{"compound": "V3Se3S", "space_group": "P2_1/m", "method": "DFT-r2SCAN", "unit cell volume (Z = 2) [Å³]": 290.6}
{"compound": "MgAl", "space_group": "Pm-3m", "method": "rSCAN", "unit cell volume (Z = 1) [Å³]": 37.99, "volume per atom [Å³]": 18.99}
{"compound": "YAgSn3", "space_group": "Pbcm", "method": "DFT-r2SCAN", "unit cell volume (20 atoms) [Å³]": 490.6}
{"compound": "CdSeO4", "space_group": "Cmcm", "method": "DFT-r2SCAN", "unit cell volume (Z = 4) [Å³]": 321.4}
{"compound": "HfNb2V3N6", "space_group": "P312", "method": "DFT-r2SCAN", "remark": "doubtful", "unit cell volume [Å³]": 123.0, "number of formula units Z": 1, "volume per atom [Å³]": 10.25}
{"compound": "In6Al2Te7S", "space_group": "Amm2", "method": "MACE-MPA-0 (machine-learned potential)", "unit cell volume [Å³]": 1028, "number of atoms in the cell": 32}
{"compound": "MnFeCo6", "space_group": "P4/mmm", "method": "DFT-PBE", "unit cell volume [Å³]": 88.24, "number of atoms in the cell": 8}
{"compound": "CrSb2", "space_group": "Pnnm", "method": "DFT-PBEsol", "unit cell volume (6 atoms) [Å³]": 128.3, "volume per atom [Å³]": 21.38}
{"compound": "ordered ZnS0.5Se0.5", "space_group": "P6_3mc", "method": "DFT-PBE", "unit cell volume [Å³]": 175.9, "number of atoms in the cell": 8}
{"compound": "NbWCN", "space_group": "Pmm2", "method": "DFT-PBE", "unit cell volume (4 atoms) [Å³]": 42.98, "volume per atom [Å³]": 10.75}
{"compound": "ScTaP2", "space_group": "P3m1", "method": "PET-MAD-S 1.6 (machine-learned potential)", "unit cell volume [Å³]": 278.4, "number of formula units Z": 4}
{"compound": "PF4", "space_group": "P1", "method": "rev-vdW-DF2", "unit cell volume (10 atoms) [Å³]": 149.9}
{"compound": "NbWMoSe6", "space_group": "P3m1", "method": "rev-vdW-DF2", "unit cell volume [Å³]": 192.3, "number of formula units Z": 1}
{"compound": "HfZr", "space_group": "Pm-3m", "method": "DFT-PBE", "unit cell volume [Å³]": 45.09, "number of formula units Z": 1}
{"compound": "Mo16AgAu", "space_group": "C2/m", "method": "DFT-PBEsol", "unit cell volume (36 atoms) [Å³]": 560.4}
{"compound": "CsAlO2", "space_group": "Fd-3m", "method": "DFT-r2SCAN", "unit cell volume (Z = 8) [Å³]": 536.3}
{"compound": "PtCu2Co2", "space_group": "R3m", "method": "EAM (force field)", "unit cell volume (hexagonal axes) [Å³]": 181.3, "number of atoms in the cell": 15}
{"compound": "WMo3S8", "space_group": "Pmm2", "method": "GFN1-xTB (tight binding)", "remark": "doubtful: it relaxed to a cell whose proportions differ from the given one's by over 8%", "unit cell volume [Å³]": 210.9, "number of formula units Z": 1}
{"compound": "LuN2", "space_group": "Fm-3m", "method": "AM05", "unit cell volume [Å³]": 149.5, "number of formula units Z": 4}
{"compound": "CuAu-ordered CuInS2", "space_group": "P-4m2", "method": "OFR2", "unit cell volume [Å³]": 83.74, "number of atoms in the cell": 4, "volume per atom [Å³]": 20.94}
{"compound": "AuAsTe", "space_group": "Pnma", "method": "DFT-PBEsol", "unit cell volume (12 atoms) [Å³]": 328.9, "volume per atom [Å³]": 27.41}
{"compound": "PbSnZr2O6", "space_group": "P4/mmm", "method": "SevenNet-0 (machine-learned potential)", "unit cell volume (Z = 1) [Å³]": 148.3}
{"compound": "BeZn2S3", "space_group": "Imm2", "method": "BLYP+U", "unit cell volume [Å³]": 228.8, "number of atoms in the cell": 12}
{"compound": "V4Fe3CoPt2Ni6", "space_group": "C2", "method": "DFT-r2SCAN", "unit cell volume (Z = 2) [Å³]": 383.9}